Calculations on Cu2ZnY2Se5 in Cm (on the lattice of Cu2ZnIn2Se5) with DFT-PBEsol yield a lowest optical-branch frequency at the BZ center (negative for an imaginary mode) of 20.82 1/cm.

Calculations on Ga on the Zn site paired with an In-site vacancy in InGaZnO$_4$ in P2/m (an ordered alloy) with PBE0 (remark: Ga_Zn–v_In can rearrange into a lower defect) yield a (-1/-2) charge transition level above the VBM of 1.64 eV.

Calculations on α-WO$_3$ in P4/nmm (+3% shear strain between [001] and [110]) with DFT-HSE06 yield a lowest optical-branch frequency at the BZ center (negative for an imaginary mode) of -189.4 1/cm.

With r2SCAN+rVV10, we obtain for Tl$_3$PaV$_2$Te$_6$ in C2/m an energy above the convex hull of 0.0 meV atom⁻¹, a cohesive energy (E$_{coh}$) of 3.87 eV atom⁻¹, a crystallographic density D$_x$ of 7.74 g/cm³ and a formation energy per atom including spin-orbit coupling of -0.612 eV atom⁻¹.

With HSE06 with spin–orbit coupling, we obtain for YWC$_2$ in Pnma an intrinsic σ/τ at 300 K of 210 ×10¹⁸ per Ω m s, an intrinsic σ/τ at 600 K of 210 ×10¹⁸ per Ω m s and an intrinsic σ/τ at 900 K of 210 ×10¹⁸ per Ω m s.

Calculations on La2NiGa12 in P4/nbm with DFT-r2SCAN (remark: has imaginary modes) yield a max. phonon frequency of 253 1/cm.

With DFT-HSE06, we obtain for KNaNb$_2$O$_6$ in P4mm (2 + 2 superlattice) an atomic volume of 13 Å³/atom.

Calculations on YAgHg$_2$F$_8$ in I4/mmm with DFT-r2SCAN yield a K$_0$ of 97 GPa.

Calculations on Xe in Fm$\bar{3}$m (at 4 GPa) with r2SCAN+rVV10 yield a harmonic mean of the directional hole effective masses of 0.790 m₀.

Calculations on CaIn2P2 in P63/mmc with a model fitted to full electron-phonon transport (PBEsol, on bands fitted to HSE06's) yield a p-type PF_max (averaged over directions, model fitted to full electron-phonon matrix elements) of 8.1 μW/(cm K²) and an optimal orientation-averaged n-type S²σ from a model fitted to full e-ph matrix elements of 17 μW/(cm K²).

With r2SCAN+rVV10, we obtain for Sc$_2$OCl$_2$ in C2/m an in-plane electron effective mass of 5.0 m₀, an n-type DOS effective mass of 4.7 m₀, an effective density of states for electrons at T = 300 K of 2.6e+20 cm⁻³, a splitting between the lowest CB and the next like-spin CB of 0.03 eV, an exchange splitting between the conduction band minima of the two spin channels of 0.09 eV and a hole eff. mass of 2.9 m₀.

Calculations on Ba$_2$GeAs$_2$ in P2$_1$/c with HSE06 with spin–orbit coupling yield a σ/τ (undoped, best-conducting axis, 600 K) of 0.0019 ×10¹⁸ per Ω m s, a σ/τ (undoped, best-conducting axis, 900 K) of 0.065 ×10¹⁸ per Ω m s, a second-largest principal value of intrinsic σ/τ at 600 K of 0.00090 ×10¹⁸ per Ω m s, a second-largest principal value of intrinsic σ/τ at 900 K of 0.030 ×10¹⁸ per Ω m s, a lowest principal conductivity over scattering time at 600 K without doping of 0.00075 ×10¹⁸ per Ω m s and a lowest principal conductivity over scattering time at 900 K without doping of 0.022 ×10¹⁸ per Ω m s.

With DFT-r2SCAN, we obtain for ScNiIrSn in F$\bar{4}$3m a shortest Ir–Sn distance of 2.75 Å and a shortest Sc–Ni distance of 2.75 Å.

Calculations on DyPtSb in I$\bar{4}$m2 (at 3 GPa) with DFT-r2SCAN yield an atomic volume of 23 Å³/atom.

Calculations on NiSeO$_4$ in C2/c with DFT-HSE06 yield a calculated band gap E$_g$ of 4.1 eV.

With SevenNet-l3i5 (machine-learned potential), we obtain for Ca$_2$ScNbO$_6$ in R$\bar{3}$ a lowest optical-branch frequency at the BZ center (negative for an imaginary mode) of -101.1 1/cm.